Computed values

r2SCAN gives a-W0.72Ti0.28 (remark: a learned potential made the glass; some cells are partly ordered) a ρ_KG(300 K) of 143 μΩ cm.
r2SCAN predicts that amorphous Zr68Nb22B10 (remark: a learned potential made the glass) has a ρ_KG(300 K) of 148 μΩ cm.